According to r²SCAN+rVV10, Cs₂TlPCl₆ (Fm3̄m, cubic) has a splitting of the top two valence bands of 2.78 eV. At the r²SCAN+rVV10 level, Ba₃P₂Se₈ (P3̄m1, trigonal) shows a splitting of the top two valence bands of 0.30 eV. According to r²SCAN+rVV10, Hg(ClO₄)₂·6H₂O (P3̄m1, trigonal) has a splitting of the top two valence bands of 0.00 eV. According to r²SCAN, RbSrAlF₆ (Imma, orthorhombic) has a splitting of the top two valence bands of 0.00 eV. At the r²SCAN+rVV10 level, Tl2Hg3Se4 (C2/c) shows a splitting of the top two valence bands of 0.00 eV. According to r²SCAN+rVV10, SrSe₂ (I4/mcm, tetragonal) has a splitting of the top two valence bands of 1.19 eV. According to r²SCAN+rVV10, ZnGa₂Te₃S (P1, triclinic) has a splitting of the top two valence bands of 0.02 eV. At the r²SCAN level, Rb₃Dy₂TmO₆ (C2/m, monoclinic) shows a splitting of the top two valence bands of 0.00 eV.